r²SCAN predicts that Ti2FeB2 (titanium iron boride) (space group Cmmm, no. 65) has a distance to the convex hull of 34 meV atom⁻¹, a cohesion energy of 6.01 eV per atom, a DOS(EF) of 0.43 per eV per atom, a bare Sommerfeld coefficient of 5.05 mJ/(mol K²) and a mass per unit volume of 5.51 g/cc. r²SCAN predicts that V2Ga3 intermetallic (space group P4/m, no. 83) has a distance to the convex hull of 78 meV atom⁻¹, a cohesion energy of 3.80 eV per atom, a DOS(EF) of 0.45 per eV per atom, a bare Sommerfeld coefficient of 5.35 mJ/(mol K²) and a mass per unit volume of 7.22 g/cc. r²SCAN predicts that Sc3IrGa5 intermetallic (space group P-62m, no. 189) has a distance to the convex hull of 0.0 meV atom⁻¹, a cohesion energy of 4.52 eV per atom, a DOS(EF) of 0.29 per eV per atom, a bare Sommerfeld coefficient of 6.12 mJ/(mol K²), a mass per unit volume of 7.18 g/cc and a formation enthalpy with spin-orbit coupling of -0.810 eV per atom. r²SCAN gives YAgGa3 intermetallic (space group I4mm, no. 107) a distance to the convex hull of 42 meV atom⁻¹, a cohesion energy of 3.54 eV per atom, a DOS(EF) of 0.15 per eV per atom, a bare Sommerfeld coefficient of 1.80 mJ/(mol K²) and a mass per unit volume of 7.03 g/cc. r²SCAN predicts that BaRh2IrGa4 intermetallic (space group R-3m, no. 166) has a distance to the convex hull of 94 meV atom⁻¹, a cohesion energy of 4.52 eV per atom, a DOS(EF) of 0.41 per eV per atom, a bare Sommerfeld coefficient of 7.84 mJ/(mol K²), a mass per unit volume of 8.98 g/cc and a formation enthalpy with spin-orbit coupling of -0.588 eV per atom. r²SCAN predicts that Sc4Nb2Ga3N3 (scandium niobium gallium nitride) (space group C2/c, no. 15) has a distance to the convex hull of 123 meV atom⁻¹, a cohesion energy of 5.56 eV per atom, a DOS(EF) of 0.23 per eV per atom, a bare Sommerfeld coefficient of 6.5 mJ/(mol K²) and a mass per unit volume of 5.66 g/cc. r²SCAN predicts that ZrPd3Zn2 (space group P4/mmm) has a distance to the convex hull of 58 meV atom⁻¹, a cohesion energy of 4.10 eV per atom, a DOS(EF) of 0.38 per eV per atom, a bare Sommerfeld coefficient of 5.40 mJ/(mol K²) and a mass per unit volume of 9.78 g/cc. r²SCAN predicts that YSc2Al2 intermetallic (space group Cmcm, no. 63) has a distance to the convex hull of 61 meV atom⁻¹, a cohesion energy of 4.23 eV per atom, a DOS(EF) of 0.62 per eV per atom, a bare Sommerfeld coefficient of 7.35 mJ/(mol K²) and a mass per unit volume of 3.50 g/cc. r²SCAN+rVV10 predicts that β-CuSe has a distance to the convex hull of 75 meV atom⁻¹, a cohesion energy of 3.53 eV per atom, a DOS(EF) of 0.42 per eV per atom, a bare Sommerfeld coefficient of 1.98 mJ/(mol K²) and a mass per unit volume of 6.04 g/cc. Experiment gives CuSe (P63/mmc) a cohesive energy of 603 kJ/mol (heats of formation). Experiment gives CuSe (klockmannite, P63/mmc) a density of 6.122 g/cm³ (298 K, X-ray density). r²SCAN+rVV10 predicts that FrNbTe3 (francium niobium telluride) (space group P6_3mc, no. 186) has a distance to the convex hull of 0.0 meV atom⁻¹, a DOS(EF) of 0.25 per eV per atom, a bare Sommerfeld coefficient of 2.90 mJ/(mol K²), a mass per unit volume of 6.34 g/cc and a formation enthalpy with spin-orbit coupling of -0.757 eV per atom. r²SCAN gives Ca2Pt4Ge3Si (space group P-4m2) a distance to the convex hull of 21 meV atom⁻¹, a cohesion energy of 5.19 eV per atom, a DOS(EF) of 0.41 per eV per atom, a bare Sommerfeld coefficient of 9.6 mJ/(mol K²), a mass per unit volume of 9.97 g/cc and a formation enthalpy with spin-orbit coupling of -0.853 eV per atom. r²SCAN predicts that ZrInSn2 intermetallic (space group P4/mmm, no. 123) has a distance to the convex hull of 103 meV atom⁻¹, a cohesion energy of 3.89 eV per atom, a DOS(EF) of 0.52 per eV per atom, a bare Sommerfeld coefficient of 4.96 mJ/(mol K²), a mass per unit volume of 7.76 g/cc and a formation enthalpy with spin-orbit coupling of -0.234 eV per atom. r²SCAN predicts that Nb4 Sb2 Si1 (space group I4/mcm, no. 140) has a distance to the convex hull of 0.0 meV atom⁻¹, a cohesion energy of 5.60 eV per atom, a DOS(EF) of 0.60 per eV per atom, a bare Sommerfeld coefficient of 9.87 mJ/(mol K²), a mass per unit volume of 7.95 g/cc and a formation enthalpy with spin-orbit coupling of -0.529 eV per atom. r²SCAN gives Mg3PdGa12 intermetallic (space group P4/mmm, no. 123) a distance to the convex hull of 113 meV atom⁻¹, a cohesion energy of 2.77 eV per atom, a DOS(EF) of 0.38 per eV per atom, a bare Sommerfeld coefficient of 14.2 mJ/(mol K²) and a mass per unit volume of 6.09 g/cc. r²SCAN predicts that La2GdO3 (lanthanum gadolinium oxide) (space group P-3m1, no. 164) has a distance to the convex hull of 41 meV atom⁻¹, a cohesion energy of 6.44 eV per atom, a DOS(EF) of 0.48 per eV per atom, a bare Sommerfeld coefficient of 6.78 mJ/(mol K²) and a mass per unit volume of 8.25 g/cc. r²SCAN+rVV10 predicts that Sb2 Se6 Tl3 U1 (space group C2/m, no. 12) has a distance to the convex hull of 33 meV atom⁻¹, a cohesion energy of 3.56 eV per atom, a DOS(EF) of 0.20 per eV per atom, a bare Sommerfeld coefficient of 5.6 mJ/(mol K²), a mass per unit volume of 7.48 g/cc and a formation enthalpy with spin-orbit coupling of -0.609 eV per atom. r²SCAN predicts that CaPtAg intermetallic (space group Imma, no. 74) has a distance to the convex hull of 40 meV atom⁻¹, a cohesion energy of 4.19 eV per atom, a DOS(EF) of 0.31 per eV per atom, a bare Sommerfeld coefficient of 2.16 mJ/(mol K²), a mass per unit volume of 9.56 g/cc and a formation enthalpy with spin-orbit coupling of -0.623 eV per atom. r²SCAN predicts that La3Cu2Zn intermetallic (space group Cmmm, no. 65) has a distance to the convex hull of 38 meV atom⁻¹, a cohesion energy of 3.69 eV per atom, a DOS(EF) of 0.77 per eV per atom, a bare Sommerfeld coefficient of 10.86 mJ/(mol K²) and a mass per unit volume of 6.76 g/cc. r²SCAN gives TiNi14Cu intermetallic (space group P4/mmm, no. 123) a distance to the convex hull of 51 meV atom⁻¹, a cohesion energy of 4.67 eV per atom, a DOS(EF) of 1.11 per eV per atom, a bare Sommerfeld coefficient of 42.1 mJ/(mol K²) and a mass per unit volume of 8.96 g/cc. r²SCAN+rVV10 predicts that BaLa4S5 (barium lanthanum sulfide) (space group C2/m, no. 12) has a distance to the convex hull of 27 meV atom⁻¹, a cohesion energy of 5.89 eV per atom, a DOS(EF) of 0.49 per eV per atom, a bare Sommerfeld coefficient of 11.4 mJ/(mol K²) and a mass per unit volume of 5.37 g/cc. r²SCAN gives HfZr5P6 (hafnium zirconium phosphide) (space group C2/m, no. 12) a distance to the convex hull of 49 meV atom⁻¹, a cohesion energy of 6.08 eV per atom, a DOS(EF) of 0.44 per eV per atom, a bare Sommerfeld coefficient of 12.5 mJ/(mol K²), a mass per unit volume of 6.17 g/cc and a formation enthalpy with spin-orbit coupling of -1.489 eV per atom. r²SCAN gives MnPdCuGa intermetallic (space group F-43m, no. 216) a distance to the convex hull of 50 meV atom⁻¹, a cohesion energy of 3.86 eV per atom, a DOS(EF) of 0.36 per eV per atom, a bare Sommerfeld coefficient of 3.40 mJ/(mol K²) and a mass per unit volume of 8.80 g/cc. r²SCAN+rVV10 gives Se2 Ta2 Te4 W1 (space group P3m1, no. 156) a distance to the convex hull of 105 meV atom⁻¹, a cohesion energy of 4.89 eV per atom, a DOS(EF) of 0.28 per eV per atom, a bare Sommerfeld coefficient of 5.85 mJ/(mol K²), a mass per unit volume of 8.67 g/cc and a formation enthalpy with spin-orbit coupling of -0.380 eV per atom. r²SCAN predicts that Mg2Rh5SnSi2 (magnesium rhodium tin silicide) (space group P4/mbm, no. 127) has a distance to the convex hull of 12 meV atom⁻¹, a cohesion energy of 5.07 eV per atom, a DOS(EF) of 0.24 per eV per atom, a bare Sommerfeld coefficient of 5.5 mJ/(mol K²), a mass per unit volume of 8.03 g/cc and a formation enthalpy with spin-orbit coupling of -0.743 eV per atom. r²SCAN gives CaPd3Al2 intermetallic (space group P6/mmm, no. 191) a distance to the convex hull of 16 meV atom⁻¹, a cohesion energy of 4.47 eV per atom, a DOS(EF) of 0.23 per eV per atom, a bare Sommerfeld coefficient of 3.30 mJ/(mol K²) and a mass per unit volume of 6.45 g/cc. r²SCAN+rVV10 gives Nb2NiS6 (niobium nickel sulfide) (space group C2/m, no. 12) a distance to the convex hull of 14 meV atom⁻¹, a cohesion energy of 5.07 eV per atom, a DOS(EF) of 0.17 per eV per atom, a bare Sommerfeld coefficient of 3.60 mJ/(mol K²) and a mass per unit volume of 4.25 g/cc. r²SCAN predicts that SrNi2In intermetallic (space group R3m, no. 160) has a distance to the convex hull of 133 meV atom⁻¹, a cohesion energy of 3.52 eV per atom, a DOS(EF) of 0.58 per eV per atom, a bare Sommerfeld coefficient of 5.44 mJ/(mol K²) and a mass per unit volume of 6.09 g/cc. r²SCAN predicts that NbCr intermetallic (space group Pm-3m, no. 221) has a distance to the convex hull of 169 meV atom⁻¹, a cohesion energy of 4.79 eV per atom, a DOS(EF) of 0.97 per eV per atom, a bare Sommerfeld coefficient of 4.56 mJ/(mol K²) and a mass per unit volume of 8.03 g/cc. r²SCAN gives NaLi3U2Se6 (sodium lithium uranium selenide) (space group C2/m, no. 12) a distance to the convex hull of 42 meV atom⁻¹, a cohesion energy of 4.16 eV per atom, a DOS(EF) of 0.34 per eV per atom, a bare Sommerfeld coefficient of 9.6 mJ/(mol K²), a mass per unit volume of 5.80 g/cc and a formation enthalpy with spin-orbit coupling of -1.500 eV per atom. r²SCAN gives Sc12Co6Ag (space group Im-3) a distance to the convex hull of 72 meV atom⁻¹, a cohesion energy of 4.34 eV per atom, a DOS(EF) of 0.72 per eV per atom, a bare Sommerfeld coefficient of 32.3 mJ/(mol K²) and a mass per unit volume of 4.63 g/cc. r²SCAN predicts that CsCl-type ZrCo has a distance to the convex hull of 0.0 meV atom⁻¹, a cohesion energy of 5.53 eV per atom, a DOS(EF) of 0.52 per eV per atom, a bare Sommerfeld coefficient of 2.46 mJ/(mol K²) and a mass per unit volume of 7.54 g/cc. In the lab, it shows a density of 7.7 g/cm³. r²SCAN predicts that Pt4AgBi intermetallic (space group F-43m, no. 216) has a distance to the convex hull of 70 meV atom⁻¹, a cohesion energy of 4.70 eV per atom, a DOS(EF) of 0.75 per eV per atom, a bare Sommerfeld coefficient of 10.56 mJ/(mol K²) and a mass per unit volume of 16.73 g/cc.